According to mBEEF, CRu6Ti2 (Fm-3m, cubic) has a conventional cell volume of 469.1 Å³, a number of formula units Z of 4 and a volume per atom of 13.03 Å³. At the r²SCAN+rVV10+SOC level, SrRhZn (P4/nmm) shows a cell volume (6 atoms) of 138.4 Å³. According to PBE+D3(BJ), TiSnNbS6 (Cm) has a unit cell volume of 356.9 Å³, a number of atoms in the cell of 18 and a volume per atom of 19.83 Å³. At the r²SCAN+rVV10 level, Bi2Mg2Sr (P-3m1, trigonal) shows a cell volume V of 158.2 Å³ and a number of atoms in the cell of 5. According to OFR2, AgCaCdY (F-43m, cubic) has a unit cell volume of 393.7 Å³ and a number of formula units Z of 4. At the MACE-MPA-0 (machine-learned potential) level, BiGeLiSe3 (P3m1, trigonal) shows a cell volume V of 145.9 Å³, a number of formula units Z of 1 and a volume per atom of 24.32 Å³. At the HSE level, ZrPt (Cmcm) shows a unit cell volume (Z = 4) of 151.6 Å³ and a volume per atom of 18.95 Å³. According to r²SCAN, CoCu2Ni2 (I4mm, tetragonal) has a cell volume V (10 atoms) of 109.1 Å³. At the r²SCAN level, CdF6Sn (R-3, rhombohedral) shows a unit cell volume (hexagonal axes) of 361.0 Å³, a number of formula units Z of 3 and a volume per atom of 15.04 Å³. At the PET-OMat-S (machine-learned potential) level, Au2BiSn (P-6m2, hexagonal) shows a unit-cell volume of 101.0 Å³, a number of atoms in the cell of 4 and a volume per atom of 25.26 Å³. According to r²SCANh, B2Mg9N8 (P63/mmc, hexagonal) has a unit cell volume of 468.2 Å³, a number of atoms in the cell of 38 and a volume per atom of 12.32 Å³. At the HSE12 level, Ag4Hf3Sc (I4mm, tetragonal) shows a volume of the unit cell of 316.2 Å³ and a number of atoms in the cell of 16. At the r²SCAN level, Bi2Cu2O4Se2Y (I4/mmm, tetragonal) shows a cell volume (22 atoms) of 371.4 Å³. According to r²SCAN+U, FeGeO6Sb (P42nm, tetragonal) has a volume of the unit cell (18 atoms) of 188.5 Å³. According to PET-OMat-S (machine-learned potential), N5Nb2Ti3 (R-3m, rhombohedral) has a unit cell volume (hexagonal axes, 30 atoms) of 305.3 Å³. According to WC, NaCl-type potassium iodide has a unit cell volume of 348.7 Å³ and a number of formula units Z of 4. At the r²SCAN level, Mg2Sc4Sn3Si (Amm2) shows a unit-cell volume of 442.9 Å³ and a number of formula units Z of 2. At the r²SCAN level, EuNiIr (Imma) shows a cell volume of 204.6 Å³ and a number of atoms in the cell of 12. At the WC level, SrZn5 (P6/mmm) shows a unit cell volume of 106.9 Å³ and a number of atoms in the cell of 6. At the MACE-MPA-0 (machine-learned potential) level, Bi4I2O8ScYb (I4/mmm, tetragonal) shows a unit cell volume of 592.4 Å³ and a number of atoms in the cell of 32. According to optB88-vdW, TiNb4 (C2/m) has a conventional cell volume of 179.2 Å³ and a number of atoms in the cell of 10. According to r²SCAN, Al2CuSe4 (I-42m, tetragonal) has a cell volume (14 atoms) of 326.8 Å³ and a volume per atom of 23.34 Å³. At the r²SCAN level, HfO4Sn (I-4m2, tetragonal) shows a cell volume V of 165.9 Å³, a number of formula units Z of 2 and a volume per atom of 13.83 Å³. According to r²SCAN, Co3Cr2Fe3Mn3Si5 (R3m, rhombohedral) (remark: doubtful) has a volume of the conventional unit cell (hexagonal axes, Z = 3) of 531.3 Å³.